First-principles data

Compound	Space group	Functional	Result
Ba2(OH)2IBr	P3m1	r2SCAN+SOC	SOC-induced valence-band spin splitting 0.00 meV; SOC-induced conduction-band spin splitting 0.00 meV
Fr3K(SeO3)2	P-3m1, no. 164	r2SCAN+SOC	SOC-induced valence-band spin splitting 0.00 meV; valence-band spin-splitting coefficient α 0.00 eV Å; SOC-induced conduction-band spin splitting 0.00 meV; spin-splitting coefficient α for conduction electrons 0.00 eV Å